Simulation summary

[GGA-PBE] rutile SnO2 (space group P42/mnm): unit-cell volume (Z = 2) = 75.22 Å³